DFT results

With DFT-r2SCAN, we obtain for Li2ZnSnSe4 (Pc) a wavenumber ν̃ of the most intense IR line of 314 cm^-1, an IIR of the strongest band of 219 km/mol, a total infrared intensity of 1818 km/mol and a highest polar longitudinal optical phonon frequency of 362 cm^-1.
Calculations on Pd5Ag2Au5 (C2/m) with DFT-r2SCAN yield a plasma frequency of 5.66 eV, a square root of the mean-square Fermi velocity of 7.37 ×10⁵ m/s, a figure of merit ρ0λ of 12.4 ×10⁻¹⁶ Ω m², a minimum unscreened plasma frequency of 5.30 eV, a largest intraband plasma frequency of 5.98 eV and a ρλ product along the best axis of 11.9 ×10⁻¹⁶ Ω m².
Calculations on ordered BeSnP1.5Sb0.5 (No. 5) with PET-MAD-S 1.6 (machine-learned potential) yield a formation energy per atom of -0.20 eV per atom.
Calculations on FeZrSbO6 (P21/c) with HSE06, on the structure from r2SCAN, of the electrons alone, at long wavelengths yield an index of refraction (n) of 2.148 and a birefringence δ of 0.058.